First-principles data

With DFT (r2SCAN), we obtain for Mo5Ta7 in Cmmm, orthorhombic a total magnetization per formula unit of 0.00 Bohr magnetons.
With DFT (r2SCAN), we obtain for IrB2 in C2/m a total magnetization per formula unit of 0.00 Bohr magnetons.
Calculations on Ce6O12Y in R-3, rhombohedral with DFT (r2SCAN) (remark: the magnetic order is undecided) yield a total magnetization per formula unit of 3.00 Bohr magnetons.
Calculations on Zr5Al3 in P63/mcm with DFT (r2SCAN) yield a total magnetization per formula unit of 0.00 Bohr magnetons.
With r2SCAN+U, we obtain for CoCu2O5Sc in Pna2_1, orthorhombic a total magnetization per formula unit of 0.00 Bohr magnetons.
Calculations on BeMnO2 in I-42d, tetragonal with r2SCAN+U yield a total magnetization per formula unit of 0.00 Bohr magnetons.
Calculations on AgSi15C16 in Cm with DFT (r2SCAN) yield a total magnetization per formula unit of 0.00 Bohr magnetons.
Calculations on Hg2TeBr3 in C2/m with r2SCAN+rVV10 yield a total magnetization per formula unit of 0.00 Bohr magnetons.
With DFT (r2SCAN), we obtain for KN2O2Zr3 in R3m, rhombohedral a total magnetization per formula unit of 0.00 Bohr magnetons.
Calculations on Sr2FeNbO6 in P4/mmm with LAK (remark: other calculations of this phase find no net moment) yield a total magnetization per formula unit of 4.89 Bohr magnetons.
Calculations on AlCaO4Pr in I4mm, tetragonal with DFT (r2SCAN) (remark: 4f moments left out) yield a total magnetization per formula unit of 0.00 Bohr magnetons.
Calculations on Ge2Mn2Y in I4/mmm, tetragonal with DFT (LDA) (remark: other calculations of this phase find no net moment) yield a total magnetization per formula unit of 3.44 Bohr magnetons.